Computed values

Sc₂Te₄Zr (Cmmm)
functional: HSE
unit-cell volume: 387.2 Å³
number of atoms in the cell: 14

Cd₄HgSTe₄ (R3m)
functional: Stillinger-Weber (force field)
unit-cell volume (hexagonal axes): 958.2 Å³
number of atoms in the cell: 30

LiTcO4 (F-43m)
functional: GGA-PBE
unit-cell volume (24 atoms): 613.4 Å³
volume per atom: 25.56 Å³

Au₂LaSi₂ (I4/mmm)
functional: HSE
unit-cell volume (Z = 2): 194.5 Å³

Mo₂S₃Se (P3m1)
functional: r²SCAN+D3(BJ)
unit-cell volume: 110.8 Å³
number of formula units Z: 1
volume per atom: 18.47 Å³

Hf2InB2 (P63/mmc)
functional: r²SCAN+rVV10
unit-cell volume (Z = 2): 146.1 Å³

LiAgTa2O6 (R3)
functional: SevenNet-l3i5 (machine-learned potential)
unit-cell volume (hexagonal axes, 30 atoms): 356.7 Å³

Ga₂MgNb (P4/mmm)
functional: r²SCAN
unit-cell volume (Z = 1): 65.87 Å³
volume per atom: 16.47 Å³

C₂NbTa₂W (P3m1)
functional: GGA-PBEsol
unit-cell volume: 79.85 Å³
number of atoms in the cell: 6

Br₃CsMg (P6₃/mmc)
functional: GGA-PBEsol
unit-cell volume (10 atoms): 319.6 Å³
volume per atom: 31.96 Å³

cyclohexasulfur (S)
functional: RPBE
remark: it relaxed far from the starting structure
unit-cell volume (hexagonal axes): 848.0 Å³
number of atoms in the cell: 18

AlInMgSc (Pmmm)
functional: PET-OMat-S (machine-learned potential)
unit-cell volume (Z = 1): 81.99 Å³

Co2AgAl (P-6m2)
functional: EAM (force field)
unit-cell volume (Z = 1): 56.17 Å³

AlCa₃Sb₃ (Pnma)
functional: r²SCAN
unit-cell volume (28 atoms): 831.3 Å³

Al₂As₂Sn (Pnma)
functional: HSE06+D3
unit-cell volume (20 atoms): 484.4 Å³

AlGa₃InSb₅ (Cm)
functional: PET-MAD-S 1.6 (machine-learned potential)
unit-cell volume: 604.4 Å³
number of formula units Z: 2